Computed values

Task: estimate the DFT-r2SCAN result for LaAg8Al4 in I4/mmm.
Answer: volume of the conventional unit cell 470.3 Å³, number of formula units Z 2 and volume per atom 18.09 Å³

Q: What does DFT-r2SCAN give for Fe2MnGa in P4/mmm?
A: The volume of the conventional unit cell is 50.44 Å³ and the number of formula units Z is 1.

Task: estimate the r²SCAN+rVV10 result for BaSrTl₄Se₄ in #10.
Answer: volume of the conventional unit cell 323.1 Å³, number of atoms in the cell 10 and volume per atom 32.31 Å³

Q: What does DFT-r2SCAN give for Y3In3Al2 in Cmcm?
A: The volume of the conventional unit cell is 783.7 Å³ and the number of atoms in the cell is 32.